First-principles data

We ran r2SCAN+SOC on AuBiO$_{3}$ (space group #62) and found that its hole-band spin splitting is 0.00 meV, its valence-band spin-splitting coefficient α is 0.00 eV Å, its conduction-electron spin splitting is 0.00 meV and its spin-splitting parameter α of the conduction band is 0.00 eV Å.
We ran r2SCAN+U on Rb2K4Co2O5 (space group P42/mnm) and found that its C$_{11}$ is 57.4 GPa, its C$_{12}$ is 31.5 GPa, its C$_{13}$ is 28.5 GPa, its C$_{33}$ is 77.4 GPa, its C$_{44}$ is 3.4 GPa and its C$_{66}$ is 24.6 GPa.
When free carriers (electrons) in CuDyOSe (space group #129) is calculated with r2SCAN+SOC, the 600 K Seebeck coefficient when doped to 1e+18 carriers per cubic centimeter is -418 μV K⁻¹, the 600 K Seebeck coefficient when doped to 1e+19 carriers per cubic centimeter is -228 μV K⁻¹ and the 600 K Seebeck coefficient when doped to 1e+20 carriers per cubic centimeter is -84 μV K⁻¹.
We ran r2SCAN+U on Fe$_{6}$O$_{7}$F$_{5}$ (space group #5) and found that its average Bader volume of Fe is 7.6 Å^3, its average Bader volume of O is 12.8 Å^3 and its average Bader volume of F is 12.2 Å^3.
When CaH$_{2}$P$_{4}$O$_{12}$ (space group #14) is calculated with DFT (r2SCAN), the centroid of the Ca-projected phonon DOS is 225 1/cm, the centroid of the H-projected phonon DOS is 1540 1/cm, the centroid of the P-projected phonon DOS is 636 1/cm and the centroid of the O-projected phonon DOS is 524 1/cm.
We ran mBEEF on RbCs$_{2}$AsF$_{6}$ (space group #225) (-0.8% [110] uniaxial strain) and found that its mean atomic volume is 22 Å^3/atom.
When AgPtTe4 (space group C2/m) is calculated with r2SCAN+rVV10, the hyperbolic bandwidth is 0.00 eV and the mean imaginary part of the interband dielectric function from 800 to 2500 nm is 56.
When N on O's site in SrTe3O8 (space group P42/m) (site 4j at 0.32 0.95 0) is calculated with r2SCAN with HSE06 band edges (remark: further charges may be stable), the ZPL position for electron capture by a center of charge 0 is 2.34 eV, the lattice relaxation energy for electron capture by the 0 charge state is 1.20 eV, the mean energy of the phonons coupled to electron capture by a center of charge 0 is 47 meV, the lower-bound Huang-Rhys factor for capture of an electron by the defect with charge 0 is 25.5, the classical NMP barrier (e⁻ capture, initial charge state 0) is 0.27 eV and the peak emission energy E$_{em}$ for electron capture at charge 0 (if radiative) is 1.14 eV.
We ran HSE06+SOC on CoAuS2 (space group R-3m) and found that its intrinsic Seebeck coefficient at 900 K is -138 μV K⁻¹.
We ran DFT (r2SCAN) on CrB4 (space group Pnnm) and found that its shear modulus is 281 GPa and its modulus of elasticity in tension is 632 GPa.
When free carriers (electrons) in CsBe$_{2}$BO$_{3}$F$_{2}$ (space group #155) is calculated with HSE06+SOC, the 900 K Seebeck coefficient when doped to 1e+18 carriers per cubic centimeter is -549 μV K⁻¹, the 900 K Seebeck coefficient when doped to 1e+19 carriers per cubic centimeter is -352 μV K⁻¹ and the 900 K Seebeck coefficient when doped to 1e+20 carriers per cubic centimeter is -168 μV K⁻¹.
We ran r2SCAN+rVV10 on C$_{18}$H$_{12}$N$_{2}$O$_{2}$Pt (space group #14) and found that its effective mass of holes in the b direction is 1.5 m₀.
When Al$_{6}$Fe$_{5}$ (space group #71) is calculated with DFT (r2SCAN), the magnetic moment per atom is 0.0 μB per atom.
When Ba$_{4}$GeBi (space group #15) is calculated with DFT (r2SCAN), the total spin magnetic moment with spin-orbit coupling is 0.88 μB per formula unit.
We ran hybrid DFT (HSE06) on GaAgPu (space group #187) and found that its calculated band gap is 0.0 eV.
We ran r2SCAN+U on MnZnO$_{2}$ (space group #33) and found that its bulk/shear modulus ratio is 4.18, its P-wave velocity V$_{P}$ is 5.92 km s⁻¹, its S-wave velocity V$_{S}$ is 2.52 km s⁻¹, its average elastic wave velocity v$_{m}$ is 2.85 km s⁻¹, its θ$_{Debye}$ is 365 K and its κ$_{L}$,min is 1.1 W m-1 K-1.